Computed values

With r²SCAN+DMFT at 600 K with a fixed double counting, paramagnetic, from the conductivity under 0.5 eV, we obtain for Fe4Ni5Zn (Pmmm) a DMFT plasma frequency from the optical conductivity below 0.5 eV of 4.84 eV.